Compound, Space group, Functional, Result, expt.
CsFeBr2F, I4/mmm, r2SCAN, crystal density 3.10 g cm⁻³; energy relative to competing phases 59 meV/atom; cohesive energy per atom 3.50 eV/atom, -
Zr2Si, Pnma, r2SCAN, crystal density 5.87 g cm⁻³; energy relative to competing phases 122 meV/atom; cohesive energy per atom 6.05 eV/atom; density of states at the Fermi level 0.73 per eV per atom, "Zr2Si (C16, I4/mcm): density = 6 g/cm³"
LiMnPO4·3H2O, P3, r2SCAN+U+rVV10, crystal density 2.75 g cm⁻³; energy relative to competing phases 42 meV/atom, -
KCaAs, F-43m, r2SCAN+rVV10, crystal density 2.63 g cm⁻³; energy relative to competing phases 170 meV/atom; cohesive energy per atom 2.93 eV/atom, -
Ga2Al(AsO4)3, C2, HSE06, crystal density 3.20 g cm⁻³; energy relative to competing phases 0 meV/atom, -
KCrVF6, F-43m, r2SCAN+U, crystal density 3.36 g cm⁻³; energy relative to competing phases 1 meV/atom, -
MgPd2Ga, Fm-3m, PBE, crystal density 8.29 g cm⁻³; energy relative to competing phases -15 meV/atom; cohesive energy per atom 3.59 eV/atom; density of states at the Fermi level 0.40 per eV per atom, -
BaPbS2, P4/mmm, r2SCAN+rVV10, crystal density 5.76 g cm⁻³; energy relative to competing phases 24 meV/atom; cohesive energy per atom 4.41 eV/atom, -